Task: estimate the PET-MAD-S 1.6+D3(BJ) (machine-learned potential) result for Ga4P3N (space group P-43m, cubic).
Answer: cell volume 139.9 Å³ and number of formula units Z 1

Q: What does r²SCAN+rVV10 give for In2BaCl2Br2 (space group C2/m)?
A: The unit cell volume is 503.2 Å³ and the number of atoms in the cell is 14.